Simulation summary

Crystal  Symmetry  Theory  Resistivity times mean free path along worst axis [×10⁻¹⁶ Ω m²]
BaIn4Zn  Cmcm  r²SCAN  26.1